Calculated properties

tetragonal Nb1 Ta1 W6 [P4/mmm, #123] / rSCAN / volume of the unit cell 129.4 Å³ / number of formula units Z 1 / volume per atom 16.18 Å³
K3Ba2UTe6 [C2/m] / r2SCAN+rVV10 / volume of the conventional unit cell (Z = 2) 965.3 Å³
KNaNbSbO6 [R3] / r2SCAN / unit cell volume (hexagonal axes) 369.3 Å³ / number of formula units Z 3
monoclinic Ag1 Ba1 O3 Zn1 [P2_1/c, #14] / r2SCAN / cell volume 390.5 Å³ / number of atoms in the cell 24
cubic Au1 Cu1 Mg2 [Fm-3m, #225] / r2SCAN / unit cell volume 261.2 Å³ / number of formula units Z 4
orthorhombic Ga2 V1 [Fddd, #70] / PBEsol / unit-cell volume (48 atoms) 791.6 Å³
trigonal Al2 C1 N1 Ta4 [P312, #149] / r2SCAN / conventional cell volume 336.3 Å³ / number of formula units Z 3
rhombohedral Al2 Li3 O12 Ta3 [R3, #146] / r2SCAN / unit cell volume (hexagonal axes) 596.4 Å³ / number of formula units Z 3 / volume per atom 9.940 Å³
orthorhombic Ca2 In2 O5 [Pnma, #62] / HSE06 / unit-cell volume 511.9 Å³ / number of formula units Z 4 / volume per atom 14.22 Å³
rhombohedral Cd1 Mg1 S2 [R3m, #160] / PBEsol / unit cell volume (hexagonal axes) 283.7 Å³ / number of atoms in the cell 12
A15 Zr3Sn [Pm-3n, #223] / HSE06 / conventional cell volume (Z = 2) 178.0 Å³
rhombohedral Cd1 Mg1 Te2 [R3m, #160] / r2SCAN / volume of the unit cell (hexagonal axes) 414.1 Å³ / number of formula units Z 3
rhombohedral Ba1 Cl2 F2 Mg1 [R-3m, #166] / PET-MAD-S 1.6 (machine-learned potential) / unit cell volume (hexagonal axes, 18 atoms) 401.0 Å³
hexagonal Al1 Sn1 Sr1 [P6_3/mmc, #194] / r2SCAN / cell volume V 346.0 Å³ / number of atoms in the cell 12
SrCr2Sb2 [P-3m1] / HSE12s / cell volume V 143.0 Å³ / number of atoms in the cell 5
trigonal C3 In2 N6 [P312, #149] / r2SCAN / cell volume V 927.3 Å³ / number of atoms in the cell 66
Ti2V4Fe3C3 [C2/c] / r2SCAN / volume of the unit cell (Z = 4) 556.3 Å³
tetragonal Al1 Bi1 O3 [P4mm, #99] / r2SCAN / unit cell volume (5 atoms) 59.05 Å³
Cu [Fm-3m] / LDA / cell volume 43.80 Å³ / number of atoms in the cell 4 / volume per atom 10.95 Å³
monoclinic Al1 As2 Bi1 In2 [Cm, #8] / PBEsol / unit-cell volume (12 atoms) 348.5 Å³
hexagonal Li1 Ta1 Te2 [P6_3/mmc, #194] / r2SCAN / unit cell volume 182.1 Å³ / number of atoms in the cell 8 / volume per atom 22.77 Å³
tetragonal Pb5 Se4 Te1 [I4/mmm, #139] / r2SCAN / unit cell volume 612.3 Å³ / number of atoms in the cell 20
rhombohedral Sb2 Se1 Zn1 [R3m, #160] / HSEsol / conventional cell volume (hexagonal axes) 337.0 Å³ / number of formula units Z 3
α-MgH2 [P42/mnm] / CHGNet 0.3.0 (machine-learned potential) / cell volume (Z = 2) 61.08 Å³ / volume per atom 10.18 Å³